Calculated properties

At the r2SCAN with HSE06's shift level, glassy AlSiYOx (Al:Si:Y = 66:24:10) (remark: a learned potential made the glass) shows a calculated Tauc gap of 6.102 eV and a refractive index (633 nm) of 1.654.
According to r2SCAN with HSE06's shift, glassy TaHfOx (Ta:Hf = 69:31) (remark: a learned potential made the glass) has a calculated Tauc gap of 4.869 eV and a refractive index (633 nm) of 2.056.
At the r2SCAN with HSE06's shift level, amorphous Al58Sc22Si20 oxide (remark: a learned potential made the glass) shows a calculated Tauc gap of 6.012 eV and a refractive index (633 nm) of 1.709.
According to r2SCAN with HSE06's shift, amorphous Ge25In13Se62 (remark: a learned potential made the glass; this method failed a lab check: Tauc gap, between like materials) has a calculated Tauc gap of 1.365 eV.
At the r2SCAN with HSE06's shift level, amorphous As15Ge14Se66Te5 (remark: a learned potential made the glass; this method failed a lab check: Tauc gap, between like materials) shows a calculated Tauc gap of 1.648 eV.
According to r2SCAN with HSE06's shift, glassy TiSiZnOx (Ti:Si:Zn = 62:20:18) (remark: a learned potential made the glass) has a calculated Tauc gap of 4.200 eV and a refractive index (633 nm) of 2.146.
According to r2SCAN with HSE06's shift, glassy tantalum bismuth zirconium oxide (Bi/(Ta+Bi+Zr) = 0.12, Zr/(Ta+Bi+Zr) = 0.07) (remark: a learned potential made the glass) has a calculated Tauc gap of 4.488 eV and a refractive index (633 nm) of 2.166.
According to r2SCAN with HSE06's shift, glassy Si–Te–Se (16 at.% Si, 50 at.% Te and 34 at.% Se) (remark: a learned potential made the glass; this method failed a lab check: Tauc gap, between like materials) has a calculated Tauc gap of 0.927 eV.
At the r2SCAN with HSE06's shift level, glassy Si-Al-O-N (cation ratio Si:Al = 78:22, N/(N+O) = 0.7) (remark: a learned potential made the glass) shows a calculated Tauc gap of 4.751 eV and a refractive index (633 nm) of 1.891.
According to r2SCAN with HSE06's shift, glassy SiBZrOx (Si:B:Zr = 58:36:6) (remark: a learned potential made the glass) has a calculated Tauc gap of 6.280 eV and a refractive index (633 nm) of 1.502.
At the r2SCAN with HSE06's shift level, amorphous Al56Si44 oxynitride with 36% N (remark: a learned potential made the glass) shows a calculated Tauc gap of 5.311 eV and a refractive index (633 nm) of 1.787.
At the r2SCAN with HSE06's shift level, glassy Al-Sr-Si-O-N (cation ratio Al:Sr:Si = 37:35:28, N/(N+O) = 0.15) (remark: a learned potential made the glass) shows a calculated Tauc gap of 4.883 eV and a refractive index (633 nm) of 1.704.
At the r2SCAN with HSE06's shift level, glassy TiLaHfOx (Ti:La:Hf = 59:36:5) (remark: a learned potential made the glass) shows a calculated Tauc gap of 4.40 eV and a refractive index (633 nm) of 2.214.
According to r2SCAN with HSE06's shift, amorphous Ge13Se65Te22 (remark: a learned potential made the glass; this method failed a lab check: Tauc gap, between like materials) has a calculated Tauc gap of 1.224 eV.
At the r2SCAN with HSE06's shift level, amorphous Al32Hf24Sc22Si22 oxide (remark: a learned potential made the glass) shows a calculated Tauc gap of 5.922 eV and a refractive index (633 nm) of 1.835.
According to r2SCAN with HSE06's shift, glassy Ge–Si–Te (29 at.% Ge, 28 at.% Si and 43 at.% Te) (remark: a learned potential made the glass; this method failed a lab check: Tauc gap, between like materials) has a calculated Tauc gap of 0.790 eV.